Calculated properties

Crystal, Symmetry, Method, Other spins edge below the valence band top [eV], Other spins edge above the conduction band bottom [eV]
Ca9Y3Co4O24, P1, r²SCAN+U, 0.11, 0.74
Tl2Cu(SeO4)2·6H2O, "P2_1/c, no. 14", r²SCAN+U, 0.18, 1.74
AlNiTlF6, "P312, no. 149", r²SCAN+U, 0.19, 0.58
CrBi2Tl3Se6, "C2/m, no. 12", r²SCAN+rVV10, 0.03, 0.38
PaTlCsCl6, "P-31c, no. 163", r²SCAN+rVV10, 2.67, 0.18
PuLaLi2O2Se2, "P4mm, no. 99", r2SCAN, 1.62, 1.08